cadmium dolomite (MgCdC2O6) was studied in PET-OMAD-S (machine-learned potential), where its cell volume (hexagonal axes) equals 309.0 Å³ and its number of formula units Z equals 3.
monoclinic CoMnO3(OH) (Pm, no. 6) was studied in DFT (r2SCAN), where its cell volume (Z = 1) equals 55.16 Å³.
orthorhombic Ga3N2As (Imm2, no. 44) was studied in SevenNet-0 (machine-learned potential), where its cell volume equals 183.0 Å³ and its number of formula units Z equals 2.
Within CHGNet 0.3.0 (machine-learned potential), rhombohedral ScNi2TaO6 (R3, no. 146) is found to have a cell volume (hexagonal axes) of 334.4 Å³ and a number of formula units Z of 3.
orthorhombic TiAu4 (Pnma, no. 62) was studied in DFT (PBEsol), where its cell volume equals 331.1 Å³, its number of atoms in the cell equals 20 and its volume per atom equals 16.55 Å³.
Within DFT (r2SCAN), cubic FrAu (Fm-3m, no. 225) is found to have a cell volume of 400.1 Å³ and a number of formula units Z of 4.
tetragonal Sr3ZrTiO7 (I4mm, no. 107) was studied in rigid-ion Morse (force field), where its cell volume (Z = 2) equals 343.8 Å³ and its volume per atom equals 14.32 Å³.
orthorhombic ZrSnS3 (Pnma, no. 62) was studied in vdW-DF2, where its cell volume equals 536.4 Å³, its number of formula units Z equals 4 and its volume per atom equals 26.82 Å³.
Within DFT (PBEsol), monoclinic LiSn (P2/m, no. 10) is found to have a cell volume of 119.7 Å³, a number of formula units Z of 3 and a volume per atom of 19.94 Å³.
orthorhombic barium zincate (Cmcm, no. 63) was studied in rigid-ion Morse (force field), where its cell volume equals 247.8 Å³ and its number of formula units Z equals 4.
Within DFT (r2SCAN), rhombohedral Ba2Pt6GaAs (R-3m, no. 166) is found to have a cell volume (hexagonal axes, Z = 3) of 656.4 Å³.
Within HSE03, rhombohedral MgS2 (R-3m, no. 166) is found to have a cell volume (hexagonal axes) of 183.9 Å³ and a number of formula units Z of 3.